HSE06+D3 predicts that monoclinic Bi2Y2Te3S3 (space group Pm, monoclinic) has a conventional cell volume of 301.9 Å³, a number of formula units Z of 1 and a volume per atom of 30.19 Å³.